Computed values

Within PET-OMAD-S (machine-learned potential), GeHf5N8 (F-43m) is found to have a unit cell volume of 699.8 Å³, a number of formula units Z of 4 and a volume per atom of 12.50 Å³. AsI3 (R-3) was studied in PET-MAD (a learned potential that was trained on r2SCAN), at its own relaxed structure and not DFT's, where its volume of the unit cell (hexagonal axes) equals 1009 Å³ and its number of atoms in the cell equals 24. Cu4Ca2SbAs3 (P-4m2) was studied in r²SCAN, where its unit cell volume (10 atoms) equals 185.7 Å³. Within r2SCAN+rVV10, TlCs2Cl5 (Pnma) is found to have a unit cell volume (32 atoms) of 1024 Å³. Sc8C2TeSeS2 (C2/m) was studied in r²SCAN, where its unit cell volume equals 584.8 Å³ and its number of formula units Z equals 2. Within LDA, HfGeO4 (I4_1/amd) is found to have a cell volume (Z = 4) of 273.6 Å³ and a volume per atom of 11.40 Å³. Within EAM (force field), AlAg2 (C2/c) is found to have a unit cell volume of 203.8 Å³ and a number of formula units Z of 4. LiNaC2 (C2/c) was studied in PBE, where its unit-cell volume equals 239.7 Å³ and its number of formula units Z equals 4.